DFT (r2SCAN) gives La6C3F2 (C2/m) a log moment slope with log volume of 0.47 and a hydrostatic bulk modulus of 64.1 GPa.
DFT (r2SCAN) gives PtCu4Au (Immm) a plasma frequency of 6.05 eV, a rms Fermi velocity of 7.41 ×10⁵ m/s, a resistivity times mean free path of 10.4 ×10⁻¹⁶ Ω m², a lowest plasma frequency of 5.73 eV, a highest plasma frequency of 6.58 eV and a resistivity times mean free path along best axis of 8.08 ×10⁻¹⁶ Ω m².